Simulation summary

CoSi(100) [P213] grown on SrTiO3(100) [Pm-3m]; r2SCAN+rVV10 (remark: this method failed a lab check: work of separation); work of separation (WoS): 1.53 J/m^2
Bi12SiO20(100) [I23] grown on BiVO4(010) [C2/c]; r2SCAN+rVV10; work of separation (WoS): 0.784 J/m^2; shortest interatomic distance across the interface: 2.15 Å
Ir(100) [Fm-3m] grown on TaIr3(100) [Pm-3m], fit 3; r2SCAN+rVV10; work of separation (WoS): 8.08 J/m^2; shortest interatomic distance across the interface: 2.73 Å; contact potential difference: 0.600 eV
TaRu(111) [P4/mmm] grown on Au2O3(110) [Fdd2]; r2SCAN+rVV10 (remark: this method failed a lab check: work of separation); work of separation (WoS): 8.46 J/m^2
W2C(010) [Pbcn] grown on TeO2(100) [P41212]; r2SCAN+rVV10 (remark: this method failed a lab check: work of separation); work of separation (WoS): 3.39 J/m^2
Ru7B3(0001) [P63mc] grown on Pd(111) [Fm-3m]; r2SCAN+rVV10; work of separation (WoS): 4.34 J/m^2; shortest interatomic distance across the interface: 2.50 Å; contact potential difference: -0.621 eV
AlAs(100) [F-43m] grown on NdB3O6(10-1) [C2/c]; r2SCAN+rVV10; work of separation (WoS): 0.72 J/m^2; shortest interatomic distance across the interface: 1.86 Å; interface dipole barrier: 1.82 eV
Ba4Sb2O(001) [I4/mmm] grown on Na2PtO2(011) [Immm]; r2SCAN+rVV10; work of separation (WoS): 0.905 J/m^2; shortest interatomic distance across the interface: 2.70 Å; interface dipole barrier: 2.19 eV
MnPt(110) [P4/mmm] grown on C(0001) [P63/mmc]; r2SCAN+rVV10; work of separation (WoS): 0.48 J/m^2; shortest interatomic distance across the interface: 3.31 Å; contact potential difference: 0.38 eV
CoSi2(111) [Fm-3m] grown on CoF2(100) [P42/mnm]; r2SCAN+rVV10 (remark: this method failed a lab check: work of separation); work of separation (WoS): 1.05 J/m^2
LaLuO3(100) [Pnma] grown on MgGeP2(001) [I-42d]; r2SCAN+rVV10; work of separation (WoS): 1.37 J/m^2; shortest interatomic distance across the interface: 1.65 Å; interface dipole barrier: -1.81 eV
TiAl(101) [P4/mmm] grown on PbTi3O7(001) [P21/m]; r2SCAN+rVV10 (remark: this method failed a lab check: work of separation); work of separation (WoS): 1.98 J/m^2
Mg2Ge(110) [Fm-3m] grown on CdSe(110) [F-43m]; r2SCAN+rVV10; work of separation (WoS): 1.43 J/m^2; shortest interatomic distance across the interface: 2.62 Å; interface dipole barrier: -0.346 eV
W5Si3(110) [I4/mcm] grown on PrCuS2(001) [P21/c]; r2SCAN+rVV10 (remark: this method failed a lab check: work of separation); work of separation (WoS): 1.96 J/m^2
ZnS(100) [F-43m] grown on Ca4Sb2O(001) [I4/mmm]; r2SCAN+rVV10; work of separation (WoS): 0.926 J/m^2; shortest interatomic distance across the interface: 2.54 Å; interface dipole barrier: 0.320 eV
Fd-3m MgCu2(110) on F-43m SiGe(110); r2SCAN+rVV10 (remark: this method failed a lab check: work of separation); work of separation (WoS): 2.53 J/m^2